DFT results

InSbTe3 (space group R3m)
functional: r2SCANh
conventional cell volume (hexagonal axes): 499.2 Å³
number of formula units Z: 3

Ca3AsN (space group #62)
functional: r2SCAN meta-GGA
unit cell volume: 426.6 Å³
number of atoms in the cell: 20

Ni3Sn-type Mn3Sn
functional: r2SCAN meta-GGA
unit cell volume (8 atoms): 132.0 Å³
volume per atom: 16.50 Å³

Au4In4TeSe7 (space group #6)
functional: MACE-MPA-0+D3(BJ) (machine-learned potential)
unit cell volume: 460.9 Å³
number of formula units Z: 1